Q: What does DFT (r2SCAN) give for Y2FeGa8 in P4/mmm?
A: The energy above the convex hull is 30 meV per atom, the cohesive energy is 3.67 eV per atom, the total DOS at the Fermi energy is 0.33 per eV per atom, the bare electronic specific heat coefficient γ is 8.6 mJ/(mol K²) and the volumetric mass density is 6.63 g/cc.

Q: What does DFT (r2SCAN) give for Pd14BiSb in P4/mmm?
A: The energy above the convex hull is 29 meV per atom, the cohesive energy is 4.06 eV per atom, the total DOS at the Fermi energy is 0.80 per eV per atom, the bare electronic specific heat coefficient γ is 30.2 mJ/(mol K²), the volumetric mass density is 11.99 g/cc and the heat of formation with spin-orbit effects included is -0.151 eV per atom.

Task: estimate the r2SCAN+rVV10 result for Tl3CdBr6 in P2_1/c.
Answer: energy above the convex hull 59 meV per atom, cohesive energy 2.60 eV per atom, total DOS at the Fermi energy 0.36 per eV per atom, bare electronic specific heat coefficient γ 8.6 mJ/(mol K²), volumetric mass density 6.29 g/cc and heat of formation with spin-orbit effects included -0.822 eV per atom

Q: What does DFT (r2SCAN) give for Nd3Os4Ge13 in Pm-3n (remark: 4f levels left out)?
A: The energy above the convex hull is 66 meV per atom, the total DOS at the Fermi energy is 0.42 per eV per atom, the bare electronic specific heat coefficient γ is 19.6 mJ/(mol K²), the volumetric mass density is 9.35 g/cc and the heat of formation with spin-orbit effects included is -0.319 eV per atom.

Task: estimate the DFT (r2SCAN) result for Mg14HfSn in Amm2.
Answer: energy above the convex hull 62 meV per atom, cohesive energy 2.10 eV per atom, total DOS at the Fermi energy 0.43 per eV per atom, bare electronic specific heat coefficient γ 16.0 mJ/(mol K²), volumetric mass density 2.97 g/cc and heat of formation with spin-orbit effects included -0.001 eV per atom

Q: What does DFT (r2SCAN) give for Cs8Au5H in I-4?
A: The energy above the convex hull is 35 meV per atom, the cohesive energy is 2.05 eV per atom, the total DOS at the Fermi energy is 0.95 per eV per atom, the bare electronic specific heat coefficient γ is 31.4 mJ/(mol K²), the volumetric mass density is 5.55 g/cc and the heat of formation with spin-orbit effects included is -0.238 eV per atom.

Task: estimate the DFT (r2SCAN) result for La4Rh8P9 in Cmcm.
Answer: energy above the convex hull 0.0 meV per atom, cohesive energy 5.49 eV per atom, total DOS at the Fermi energy 0.40 per eV per atom, bare electronic specific heat coefficient γ 19.7 mJ/(mol K²) and volumetric mass density 7.65 g/cc

Q: What does DFT (r2SCAN) give for Ba2MnTaS6 in Fm-3m?
A: The energy above the convex hull is 77 meV per atom, the cohesive energy is 4.89 eV per atom, the total DOS at the Fermi energy is 0.35 per eV per atom, the bare electronic specific heat coefficient γ is 8.2 mJ/(mol K²), the volumetric mass density is 5.10 g/cc and the heat of formation with spin-orbit effects included is -1.586 eV per atom.